Computed values

r²SCAN run on BaBr6Ca2 in P-31m, +1.2% uniaxial strain along [0001] finished: volume = 37.1 Å³ per atom
r²SCAN run on Li4P4O8N4H4·4H2O in P-1 finished: electron mass (at 12° from a) = 0.57 m_e, electron mass (at 20° from the normal to the ab plane) = 0.61 m_e, electron mass (at 20° from [01−1]) = 0.63 m_e
HSE06+SOC run on Ca6O8Zr in Fm-3m, holes finished: Seebeck coefficient at 300 K (doping 1e+18 per cm³) = 768 μV/K, Seebeck coefficient at 300 K (doping 1e+19 per cm³) = 570 μV/K, Seebeck coefficient at 300 K (doping 1e+20 per cm³) = 374 μV/K, Seebeck coefficient at 300 K (doping 1e+21 per cm³) = 192 μV/K
r²SCAN run on AgS2Y in Pnma finished: mean Bader charge (Ag) = 0.39 e, mean Bader charge (Y) = 2.06 e, mean Bader charge (S) = -1.23 e
r2SCAN on a learned potential's paths run on Co3NiSi8 in Pm-3m, Si migration by the interstitial mechanism, path: the easiest finished: migration barrier = 1.85 eV
r²SCAN run on Zr2Al3 in Cmmm (remark: the magnetic order is undecided) finished: largest atomic moment = 0.12 μB, magnetisation = 0.05 T, size of the spin polarisation at Fermi level = 15 %, lead of parallel spins over the best other order = 2.6 meV per magnetic atom
r²SCAN run on BiGaO2S in P4mm (remark: signs depend on the cell's orientation) finished: piezoelectric stress coefficient (e15) = 1.54 C/m², piezoelectric stress coefficient (e31) = 0.60 C/m², piezoelectric stress coefficient (e33) = 1.18 C/m²
r2SCAN+SOC run on As4Pd4TiZr2 in Pm (remark: The undoped crystal's own electrons and holes change the coefficient by 10 μV/K or more up to 10²⁰ per cm³ at 300 K, up to 10²¹ at 600 K and up to 10²¹ at 900 K, and the second set's often at heavier doping and lower temperature too. Those values, of which some even have their sign reversed, hang on the overlap, and on giving electrons and holes the same relaxation time. r2SCAN can close a real gap. HSE06 gives these bands no gap) finished: undoped Seebeck coefficient (300 K) = -3 μV/K, undoped Seebeck coefficient (600 K) = 1 μV/K, undoped Seebeck coefficient (900 K) = 6 μV/K
r2SCAN+rVV10 run on As–Sb–Te–Se glass (29 at.% As, 22 at.% Sb, 19 at.% Te and 30 at.% Se) (remark: a learned potential made the glass) finished: density = 5.21 g/cm³
AMSET without the carriers' screening of phonons (r2SCAN's bands fitted to HSE06's, with spin-orbit coupling) run on HgMgS2 in P-4m2 finished: share of polar phonons in the pure crystal's scattering of electrons at 600 K = 97 %, ratio of the best axis's peak power factor with electrons at 600 K by AMSET to the worst axis's at that doping = 1.1, peak power factor with electrons at 600 K by AMSET along the best axis = 2.5 μW/(cm K²), conductivity with 10¹⁹ electrons per cm³ at 600 K by AMSET = 59 S/cm, mobility with 10¹⁹ electrons per cm³ at 600 K by AMSET = 37 cm²/(V s)
optB88-vdW run on CGe7 in Pmm2 (remark: doubtful: it includes the strain energy of another functional's geometry) finished: formation energy = 0.28 eV per atom
MEAM (force field) run on B19′ NiTi, +3.6% shear strain between [100] and [010] (remark: doubtful: it relaxed to a cell whose proportions differ from the given one's by over 8%) finished: energy relative to the unstrained cell = 7.270 meV/atom, shear stress = 4.618 GPa
r²SCAN run on Hf5ZnBi3 in P63/mcm finished: electrons per atom (filled shells, Bi 6p) = 3.5, band centre from the Fermi level (filled shells, Bi 6p) = -4.07 eV
r²SCAN run on Ba2PdPt in P2_1/m finished: elastic constant (C11) = 54.8 GPa, elastic constant (C12) = 32.8 GPa, elastic constant (C13) = 27.1 GPa, elastic constant (C22) = 59.4 GPa, elastic constant (C23) = 29.9 GPa, elastic constant (C33) = 60.8 GPa
r2SCAN+rVV10 run on V0.067B0.933N in P6_3/mmc, random alloy finished: mean nearest neighbour distances (B–N) = 1.45 Å, mean nearest neighbour distances (V–N) = 1.80 Å
GGA-PBEsol run on Y2AuAg3 in P4mm finished: density of states within about 0.2 eV of the Fermi level = 0.395 states/eV per atom
GGA-PBEsol run on Ag2Cd2Cs2SeTe3 in C2 finished: lowest optical phonon at the zone centre (negative if imaginary) = 29.59 cm⁻¹
r²SCAN run on AgBaO2 in P4/mmm (remark: metallic, and in good metals electrons carry most of the heat) finished: electronic thermal conductivity by Wiedemann Franz at 300 K (PBEsol) = 37 W/(m K), bulk over shear modulus = 1.89, longitudinal sound speed = 4.87 km/s, transverse sound speed = 2.71 km/s, mean sound speed = 3.02 km/s, Debye temperature = 352 K, minimum lattice thermal conductivity = 0.88 W/(m K)
r²SCAN run on Mg2Rh3Sn2 in R3m finished: width of hyperbolic range = 0.00 eV, mean interband ε2 from 800 to 2500 nm = 24
r²SCAN run on ThIrH3 in P21/m finished: volume = 11.3 Å³ per atom
optB88-vdW run on Pt2Se3Te3Ti in P3m1 finished: volume = 25.0 Å³ per atom
r2SCAN+U run on O4TaTi in P-42_1m finished: density = 7.10 g/cm³, energy above competing phases = -51 meV/atom
r2SCAN+D3(BJ) run on Bi7PS12 in Pm finished: hole mass (harmonic mean over directions) = 1.461 m_e
r2SCAN+U run on SrVF4 in C2/c finished: elastic constant (C44) = 32.9 GPa, elastic constant (C55) = 23.2 GPa, elastic constant (C66) = 30.9 GPa, elastic constant (C15) = 1.6 GPa, elastic constant (C25) = 1.4 GPa, elastic constant (C35) = 0.6 GPa